Calculated properties

With PBE, we obtain for zinc-blende ZnSe (+2% biaxial strain in (001), no Poisson relaxation) a calculated band gap of 0.94 eV. When unstrained ZnSe (F-43m) is measured, the band gap is 2.7 eV (bulk).
With r2SCAN, we obtain for BaZnO2 (space group P3121) a high-frequency dielectric constant ε_∞ (r2SCAN) of 3.88.
With r2SCAN, we obtain for UPdAs (uranium palladium arsenide) (space group P63/mmc, hexagonal) (remark: the crystal is unstable) a −ΔE_rxn with H2O(s) of 2.24 eV per molecule.
With PET-OMat-S (machine-learned potential), we obtain for ditantalum boride (Ta2B) (space group P-3m1, trigonal) an E_form of -0.40 eV per atom.